Task: estimate the DFT (r2SCAN) result for hexagonal LaGa3 (P6_3/mmc, No. 194).
Answer: atomic volume 21.6 Å3/atom

Task: estimate the DFT (r2SCAN) result for a randomly mixed alloy of ZnxMg1−xAl2O4 (x = 0.25) (Fd-3m, No. 227).
Answer: atomic volume 9.4 Å3/atom

Task: estimate the r2SCAN+U result for monoclinic FeRuO4 (P2/c, No. 13).
Answer: bulk modulus B 209 GPa

Task: estimate the DFT (r2SCAN) result for trigonal ordered K0.125Li0.875O (P-3m1, No. 164).
Answer: atomic volume 9.0 Å3/atom

Task: estimate the DFT (r2SCAN) result for tetragonal LiNdTiO4 (P4/nmm, No. 129).
Answer: nearest-neighbour Ti–O distance 1.78 angstrom, nearest-neighbour Li–O distance 2.00 angstrom and nearest-neighbour Nd–O distance 2.34 angstrom

Task: estimate the MACE-MPA-0 (machine-learned potential) result for a neutral H interstitial in TiTe2 (P63mc) (24-atom cell, Te-rich) (remark: doubtful: it includes the strain energy of another functional's geometry).
Answer: formation energy E_f 0.50 eV

Task: estimate the QSGW with the vertex result for antifluorite K2Se (Fm-3m, No. 225) (based on the r²SCAN-rVV10 crystal structure).
Answer: theoretical band gap 4.39 eV

Task: estimate the DFT (r2SCAN) result for Mo2Ga3Al4 (C2/m).
Answer: optical reflectivity R at 450 nm 52 %, optical reflectivity R at 550 nm 49 %, optical reflectivity R at 633 nm 47 % and optical reflectivity R at 650 nm 47 %